[VASP (RPBE)] (111) surface of copper at 100 Pa and 250 °C: min. ΔEex with the 2nd layer = 0.00 eV, forward barrier of the O + H step = 1.05 eV, log10 t_clean (t_clean in seconds) = -0.37
[GGA-PBEsol] In1 K1 Se2 [I4/mcm, tetragonal]: lowest optical-branch frequency at the BZ center (negative for an imaginary mode) = 62.64 1/cm, ⟨ε∞⟩ = 6.139, average lattice thermal conductivity at 300 K = 1.775 W/(m K), basal-plane (⊥ c) lattice thermal conductivity at T = 300 K = 0.915 W/(m K), lattice thermal conductivity parallel to c (300 K) = 3.497 W/(m K), Tr(κL)/3 at 300 K with zero isotopic mass variance = 1.791 W/(m K)